Formula, Symmetry, System, Method, Remark, Result
sinoite (Si2N2O), -, F_O–V_N pair, hybrid DFT (HSE06), F_O–v_N(0) can rearrange into a lower defect; F_O–v_N can rearrange into a lower defect; v_N(0) can rearrange into a lower defect; v_N can rearrange into a lower defect, E_bind for E_F at midgap (positive if bound) 1.52 eV
rutile (TiO2), -, Al_Ti–Ga_Ti pair, hybrid DFT (HSE06), sensitive to the host's soft mode, E_bind for E_F at midgap (positive if bound) 0.13 eV; E_bind for Fermi level at the host's own trapped electron's level (positive if bound) 0.13 eV; E_bind for neutral defects (positive if bound) 0.51 eV
monoclinic ZrO2, P21/c, F_i–F_i pair, PBE0, the host may rearrange around F_i–F_i(0); the host may rearrange around F_i(0); F_i can rearrange into a lower defect, E_bind for (F_i-F_i)^{0} from F_i^{0} + F_i^{0} (positive if bound) 1.72 eV
β-Si3N4, P63/m, P on Si's site next to Ti on Si's site, PBE0, -, E_bind for (P_Si-Ti_Si)^{+} from P_Si^{+} + Ti_Si^{0} (positive if bound) 0.18 eV; E_bind for (P_Si-Ti_Si)^{0} from P_Si^{+} + Ti_Si^{-} (positive if bound) 0.94 eV; E_bind for (P_Si-Ti_Si)^{2-} from P_Si^{-} + Ti_Si^{-} (positive if bound) 0.20 eV
quartz-type GeO2, -, Hf_Ge–V_Ge pair, hybrid DFT (HSE06), the host may rearrange around Hf_Ge–v_Ge(+2); a lower state of Hf_Ge–v_Ge(+2) may be missing; v_Ge can rearrange into a lower defect, E_bind for Fermi level at the host's own trapped hole's level (positive if bound) 2.46 eV
B4 ZnO, -, F_O–Si_Zn pair, DFT (r2SCAN), -, E_bind for (F_O-Si_Zn)^{3+} from F_O^{+} + Si_Zn^{2+} (positive if bound) -1.42 eV
zinc-blende SiGe, F-43m, "P_Ge–Sb_Si pair, an ordered alloy", hybrid DFT (HSE06), P_Ge–Sb_Si(+2) can rearrange into a lower defect, E_bind for E_F at the VBM (positive if bound) -0.53 eV; E_bind for E_F at midgap (positive if bound) -0.53 eV
alpha-Al2O3, R-3c, Ti_Al–H_i pair, PBE0, -, E_bind for (Ti_Al-H_i)^{2+} from Ti_Al^{+} + H_i^{+} (positive if bound) -0.40 eV; E_bind for (Ti_Al-H_i)^{+} from Ti_Al^{0} + H_i^{+} (positive if bound) 0.12 eV; E_bind for (Ti_Al-H_i)^{0} from Ti_Al^{0} + H_i^{0} (positive if bound) 2.00 eV; E_bind for (Ti_Al-H_i)^{-} from Ti_Al^{0} + H_i^{-} (positive if bound) 1.35 eV; E_bind for (Ti_Al-H_i)^{2-} from Ti_Al^{-} + H_i^{-} (positive if bound) 0.45 eV
quartz (SiO2), P3221, Hf_Si–F_i pair, hybrid DFT (HSE06), Hf_Si–F_i can rearrange into a lower defect; F_i can rearrange into a lower defect, E_bind for E_F at midgap (positive if bound) 0.96 eV; E_bind for E_F at the CBM (positive if bound) 0.96 eV
cuprite (Cu2O), -, N_O–V_Cu pair, DFT (r2SCAN), -, E_bind for (N_O-V_Cu)^{-} from N_O^{0} + V_Cu^{-} (positive if bound) -0.24 eV
wurtzite AlN, P63mc, Mg_Al–Si_Al pair, hybrid DFT (HSE06), -, E_bind for E_F at the VBM (positive if bound) 0.22 eV; E_bind for E_F at midgap (positive if bound) 0.67 eV; E_bind for E_F at the CBM (positive if bound) 0.54 eV; E_bind for neutral defects (positive if bound) 5.59 eV
4H-SiC, P63mc, Cl_C–V_C pair, hybrid DFT (HSE06), Cl_C–v_C(0) has rearranged away from the named sites, E_bind for neutral defects (positive if bound) 3.08 eV
HfO2, Pca21, Si_Hf–Si_Hf pair, hybrid DFT (HSE06), the host may rearrange around Si_Hf–Si_Hf(+2), E_bind for Fermi level at the host's own trapped hole's level (positive if bound) 0.74 eV
HfZrO4, Pc, "Si_Hf–O_i pair, an ordered alloy", hybrid DFT (HSE06), -, E_bind for (Si_Hf-O_i)^{0} from Si_Hf^{0} + O_i^{0} (positive if bound) 0.91 eV; E_bind for (Si_Hf-O_i)^{2-} from Si_Hf^{0} + O_i^{2-} (positive if bound) 0.96 eV
bixbyite In2O3, Ia-3, Mo_In–Zr_In pair, hybrid DFT (HSE06), -, E_bind for (Mo_In-Zr_In)^{4+} from Mo_In^{3+} + Zr_In^{+} (positive if bound) -0.90 eV; E_bind for (Mo_In-Zr_In)^{3+} from Mo_In^{2+} + Zr_In^{+} (positive if bound) -0.61 eV; E_bind for (Mo_In-Zr_In)^{2+} from Mo_In^{+} + Zr_In^{+} (positive if bound) -0.28 eV
CuAu-I ordered InGaAs2, -, "Zn_Ga–Zn_Ga pair, an ordered alloy", DFT (r2SCAN), -, E_bind for (Zn_Ga-Zn_Ga)^{2-} from Zn_Ga^{-} + Zn_Ga^{-} (positive if bound) -0.28 eV
hexagonal GaN, -, In_Ga–Zn_Ga pair, hybrid DFT (HSE06), -, E_bind for (In_Ga-Zn_Ga)^{0} from In_Ga^{0} + Zn_Ga^{0} (positive if bound) 0.04 eV; E_bind for (In_Ga-Zn_Ga)^{-} from In_Ga^{0} + Zn_Ga^{-} (positive if bound) -0.01 eV
monoclinic Ga2O3, -, V_Ga–V_O pair, hybrid DFT (HSE06), a lower state of v_Ga–v_O(+2) may be missing; v_Ga–v_O can rearrange into a lower defect; v_Ga can rearrange into a lower defect, E_bind for (V_Ga-V_O)^{2+} from V_Ga^{0} + V_O^{2+} (positive if bound) 2.13 eV
rhombohedral LaAlO3, -, V_Al–V_O pair, hybrid DFT (HSE06), a level of v_Al–v_O may be missing, E_bind for (V_Al-V_O)^{-} from V_Al^{3-} + V_O^{2+} (positive if bound) 1.89 eV; E_bind for (V_Al-V_O)^{2-} from V_Al^{3-} + V_O^{+} (positive if bound) 1.13 eV; E_bind for (V_Al-V_O)^{3-} from V_Al^{3-} + V_O^{0} (positive if bound) 0.35 eV
2H-MoS2, P63/mmc, V_S–H_i pair, hybrid DFT (HSE06), -, E_bind for (V_S-H_i)^{+} from V_S^{0} + H_i^{+} (positive if bound) 1.23 eV; E_bind for (V_S-H_i)^{0} from V_S^{-} + H_i^{+} (positive if bound) 1.88 eV; E_bind for (V_S-H_i)^{-} from V_S^{-} + H_i^{0} (positive if bound) 2.15 eV
diamond cubic Si, Fd-3m, Al_Si–H_i pair, DFT (r2SCAN), -, E_bind for (Al_Si-H_i)^{0} from Al_Si^{-} + H_i^{+} (positive if bound) 1.01 eV
c-BAs, -, Si_B–H_i pair, hybrid DFT (HSE06), -, E_bind for E_F at the VBM (positive if bound) -0.45 eV; E_bind for E_F at midgap (positive if bound) 1.09 eV; E_bind for E_F at the CBM (positive if bound) 1.15 eV; E_bind for neutral defects (positive if bound) 2.01 eV
α-CaF2, -, O_F–Y_Ca pair, hybrid DFT (HSE06), the host may rearrange around O_F–Y_Ca(+2); the host may rearrange around O_F(+1), E_bind for (O_F-Y_Ca)^{2+} from O_F^{+} + Y_Ca^{+} (positive if bound) -0.45 eV
InGaZnO4, P2/m, "Hf_In–V_Ga pair, an ordered alloy", DFT (r2SCAN), the host may rearrange around Hf_In–v_Ga(+1); Hf_In–v_Ga can rearrange into a lower defect; the host may rearrange around v_Ga(0); v_Ga can rearrange into a lower defect, E_bind for (Hf_In-V_Ga)^{+} from Hf_In^{+} + V_Ga^{0} (positive if bound) 0.31 eV